compound	space group	method	remark	result
amorphous Hf0.6La0.4O1.8/GaN interface	-	r2SCAN with hybrid band edges	a learned potential made the glass; this method failed a lab check: barrier for electrons	conduction-band offset ΔE_c (Hf0.6La0.4O1.8 relative to GaN) 1.727 eV
MgCrAu6	P4/mmm, No. 123	r2SCAN + spin-orbit coupling	-	orbital magnetic moment of chromium with spins along c -0.040 μ_B